Calculated properties

rhombohedral Hg₂CrAl₃O₈ (#166) | PET-OMat-S (machine-learned potential) | Hill shear modulus: 50.37 GPa | Young's modulus E in the Hill approximation: 136.4 GPa | C11: 223.1 GPa | C12: 99.41 GPa | C13: 121.3 GPa | C33: 291.7 GPa